DFT results

r²SCAN+rVV10 run on CaTaO3(OH) [Cm] finished: enthalpy of formation = -2.8 eV/atom
r²SCAN run on GaZnCsSe3 [Amm2] finished: enthalpy of formation = -1.0 eV/atom
r²SCAN+U run on V4NbO5 [C2/m] finished: enthalpy of formation = -2.0 eV/atom
r²SCAN+rVV10 run on AgYbSb2 [P4/nmm] finished: enthalpy of formation = -0.6 eV/atom
r²SCAN run on Ag2ReSc2 [I4/mmm] finished: enthalpy of formation = -0.2 eV/atom
LDA run on ZrNb2CN2 [I4/mmm] (remark: doubtful: it includes the strain energy of another functional's geometry) finished: enthalpy of formation = -1.4 eV/atom
r²SCAN+rVV10 run on MgRbBr3 [P63/mmc] finished: enthalpy of formation = -1.9 eV/atom
r²SCAN+U+rVV10 run on CaMnInO4 [P21] finished: enthalpy of formation = -2.4 eV/atom
r²SCAN run on VNbTh2N6 [R3] finished: enthalpy of formation = -1.5 eV/atom
r²SCAN run on BiBO3 [Pna21] finished: enthalpy of formation = -1.9 eV/atom
r²SCAN run on TiCs2S3 [Cmcm] finished: enthalpy of formation = -1.6 eV/atom
r²SCAN run on Al6TcTi [Cmmm] finished: enthalpy of formation = -0.4 eV/atom
HSE06 run on Ag2GeS3 [Cmc21] finished: enthalpy of formation = -0.3 eV/atom; vs measured: formation enthalpy -198 kJ/mol (298 K, EMF)
PET-OMAD-S (machine-learned potential) run on Ba3K [Fm-3m] finished: enthalpy of formation = 0.1 eV/atom
r²SCAN run on Tl12CaSr3 [Im-3m] finished: enthalpy of formation = -0.3 eV/atom
HSE06 run on Ba3SiO [R-3c] finished: enthalpy of formation = -1.3 eV/atom
r²SCAN+U run on CoNiLa2O6 [P21/c] finished: enthalpy of formation = -2.5 eV/atom
r²SCAN+rVV10 run on WBr2F [C2/m] finished: enthalpy of formation = -1.1 eV/atom
GGA-PBEsol run on Sn2Li [P4/mmm] finished: enthalpy of formation = -0.2 eV/atom
HSE06 run on Zn2BiLi3O6 [C2/m] finished: enthalpy of formation = -1.5 eV/atom
PET-OMat-S (machine-learned potential) run on NaLi2As [Fm-3m] finished: enthalpy of formation = -0.6 eV/atom
r²SCAN+rVV10 run on NbTlOCl4 [C2] finished: enthalpy of formation = -1.8 eV/atom
HSE06 run on Ga3Cu3Se4S2 [C2] finished: enthalpy of formation = -0.7 eV/atom
r²SCAN run on Co2IrPd2 [I4/mmm] finished: enthalpy of formation = 0.0 eV/atom
r²SCAN run on Sn3NiSr [I4mm] finished: enthalpy of formation = -0.4 eV/atom
GGA-PBE run on Tl3SbS4 [P-1] finished: enthalpy of formation = -0.3 eV/atom
r²SCAN run on BaC4O4 [I4/mcm] finished: enthalpy of formation = -1.3 eV/atom
r²SCAN run on CdPb2TeO6 [P21/c] finished: enthalpy of formation = -1.3 eV/atom
r²SCAN+rVV10 run on ZrK2H6 [P-62m] finished: enthalpy of formation = -0.4 eV/atom
LDA run on PtO5S [C2/c] finished: enthalpy of formation = -1.1 eV/atom
r²SCAN run on La2BaON2 [Cm] finished: enthalpy of formation = -1.9 eV/atom
r²SCAN+rVV10 run on ScLiCs2Br6 [R-3m] finished: enthalpy of formation = -2.0 eV/atom